cubic strontium mononitride (Fm-3m) by r2SCAN → enthalpy of formation -0.23 eV/atom
LiSr2AlSi2 (P-4m2) by PBE → enthalpy of formation -0.41 eV/atom
Nb4B3C (Cmcm) by PBE → enthalpy of formation -0.73 eV/atom
Rb5Au3S4 (C2) by r²SCAN+rVV10 → enthalpy of formation -0.92 eV/atom
orthorhombic ordered Ba0.5Sr0.5ZrO3 (Cmmm) by SevenNet-l3i5 (machine-learned potential) → enthalpy of formation -3.22 eV/atom
trigonal aluminum thallium sulfate (P-3) by r2SCAN → enthalpy of formation -1.86 eV/atom
Pd2AgCd (I4/mmm) by PBEsol → enthalpy of formation -0.27 eV/atom
orthorhombic calcium orthoplumbate (Pbam) by HSE06 → enthalpy of formation -2.14 eV/atom
trigonal Li4Ni3Cu2Ge3 (P3m1) by r2SCAN → enthalpy of formation -0.27 eV/atom
CaCo2O6 (P-31m) by r2SCAN → enthalpy of formation -1.43 eV/atom
orthorhombic Li2Pt2H3 (Pmmm) by PBEsol → enthalpy of formation -0.46 eV/atom
tetragonal Ti2NbMo2 (I4/mmm) by r2SCAN → enthalpy of formation -0.03 eV/atom
tetragonal Ca6SiN2Se (P4/mmm) by HSE06 → enthalpy of formation -1.02 eV/atom
triclinic C5H4O2S2 (P-1) by r²SCAN+D4 → enthalpy of formation -0.27 eV/atom
ZrAl3C3 (P-6m2) by r2SCAN → enthalpy of formation -0.43 eV/atom
Li2CuN (P-3m1) by HSE06 → enthalpy of formation -0.30 eV/atom